1. Rb2SiH6 in Fm-3m: DFT-PBEsol hole eff. mass (directional harmonic avg.) 1.270 m₀
2. La4MgAg5 in P4/mmm: DFT-r2SCAN ε_1 at 633 nm -7.6, ε″(633 nm) 16
3. Ag2Be2SnS5 in P21: r2SCAN+rVV10 theoretical minimum vertical gap between the valence and conduction bands 1.41 eV
4. ZrPt2Au in I-4m2: DFT-r2SCAN unscreened Drude plasma frequency ħω_p 4.50 eV, smallest principal Drude plasma energy ħω_p 4.27 eV, energy of the lowest-lying plasmon 12.68 eV, interband transition threshold 0.54 eV, solar absorptivity of the opaque material 51 %, visible light transmission (VLT) through a 10 nm film 17 %
5. IrAsTe4 in P2/m: r2SCAN+rVV10 avg. Im ε_inter for λ from 800 to 2500 nm 23
6. GaAs(110) grown on CaHCl(001): r2SCAN+rVV10 work of separation (WoS) 0.25 J/m2, shortest nearest-neighbour distance across the interface 3.22 Å, potential step due to the interface dipole -0.10 eV
7. Rb2NaNbS4 in Fddd: r2SCAN+rVV10 net spin moment 0.00 μ_B/atom
8. SrBiCuSe3 in P2_1/m: r2SCAN+rVV10 E_hull 25 meV per atom, cohesive energy (E_coh) 3.78 eV per atom, crystal density 6.34 g/cm3, formation energy per atom including spin-orbit coupling -0.944 eV per atom
9. Pnma Mg2SiO4(101) on F-43m GaAs(100): r2SCAN+rVV10 with HSE06 band edges VBM of Mg2SiO4 relative to GaAs -3.45 eV, CBM of Mg2SiO4 relative to GaAs 2.02 eV
10. TaFeNiRu in Pmmm: DFT-r2SCAN main component V_zz of the EFG tensor at Ni 2.37 ×10²¹ V/m², Ni-site field-gradient asymmetry parameter 0.12, Ni quadrupolar coupling constant C_Q (absolute value) 9.29 MHz, frequency of the uppermost Ni NQR line 4.65 MHz, main component V_zz of the EFG tensor at Ru -5.59 ×10²¹ V/m², Ru-site field-gradient asymmetry parameter 0.22
11. Ti5Co6Pd in Cmmm: DFT-r2SCAN maximum local spin magnetic moment μ_spin within a sphere 1.35 μB
12. FeRhIrGa in F-43m: DFT-r2SCAN C_abs/V of a small sphere in water (400–700 nm) 9.4 μm²/μm³, C_abs/V of a small sphere in water (700–1350 nm) 4.6 μm²/μm³
13. cubic ZnS(110) grown on RuAs2(010): r2SCAN+rVV10 work of separation (WoS) 1.25 J/m2, shortest nearest-neighbour distance across the interface 2.44 Å, potential step due to the interface dipole 0.31 eV
14. Pd4Pt5Ga4 in I4/m: DFT-r2SCAN intraband plasma frequency 3.57 eV, Fermi velocity v_F (rms) 4.32 ×10⁵ m/s, figure of merit ρ_0λ 19.2 ×10⁻¹⁶ Ω m², plasma frequency along the direction where it is lowest 3.39 eV, ω_p,max 3.66 eV, ρλ product along the best axis 18.2 ×10⁻¹⁶ Ω m²
15. Ta2Co3 in Fdd2: DFT-r2SCAN intraband plasma frequency 2.45 eV, Fermi velocity v_F (rms) 1.78 ×10⁵ m/s, figure of merit ρ_0λ 15.8 ×10⁻¹⁶ Ω m², plasma frequency along the direction where it is lowest 2.17 eV, ω_p,max 2.84 eV, ρλ product along the best axis 11.9 ×10⁻¹⁶ Ω m²
16. CaTa2Rh3 in P4/mmm: DFT-r2SCAN lightness (L*) 74, CIE a* 2, b* (CIELAB color) 2, chroma (C*_ab) 3
17. Ag(001) on LiYF4(112) (scheelite structure): r2SCAN+rVV10 (remark: this method failed a lab check: a work of adhesion's change between two substrates) interfacial cleavage energy 0.41 J/m2, metal–substrate work of adhesion W_a (not exceeding 2σ_metal) 0.41 J/m2, contact angle 133 °
18. Co4BP3 in Pm: DFT-r2SCAN volume 10.4 Å^3/atom
19. Hf3NbRu4 in Pmmm: DFT-r2SCAN unscreened Drude plasma frequency ħω_p 4.21 eV, smallest principal Drude plasma energy ħω_p 3.20 eV, energy of the lowest-lying plasmon 12.98 eV, solar absorptivity of the opaque material 45 %, visible light transmission (VLT) through a 10 nm film 18 %, hyperbolic bandwidth 0.00 eV
20. Cu2In2S3Te in C2: DFT (LDA) (remark: doubtful: it includes the strain energy of another functional's geometry) enthalpy of formation -0.44 eV per atom
21. CsZnGaF6 in Imma: DFT-r2SCAN 4p orbital population per Ga atom (occupied states) 0.6, occupied Ga 4p band center relative to the valence band maximum -4.66 eV, 2p orbital population per F atom (occupied states) 5.7, occupied F 2p band center relative to the valence band maximum -3.00 eV
22. Ca2NbNi3As4 in P-4m2: DFT-r2SCAN mean net atomic charge of Ca from Bader analysis 1.41 e, mean net atomic charge of Nb from Bader analysis 1.03 e, mean net atomic charge of Ni from Bader analysis -0.22 e, mean net atomic charge of As from Bader analysis -0.80 e
23. EuTl3(111) in Pm-3m, EuTl3 termination above EuTl3: DFT-r2SCAN mean of the two principal surface stresses (tension positive) 0.6 N/m
24. WMoRh2 in Pmm2: DFT-r2SCAN G 146 GPa, Young's modulus of elasticity 378 GPa, Poisson ratio 0.29, crystal density 13.9 g/cm3, bulk modulus 300 GPa, universal elastic anisotropy (A_U) 0.21